DFT results

r2SCAN predicts that Te substituting for Cl in K4AuCl3 (Pm-3m) (1 in 12) has a unit-cell parameter a of 6.456 Å, a ⟨d_NN⟩ (dopant site, 6-fold coordination) of 3.414 Å and a volume change per atom of 2.897 %.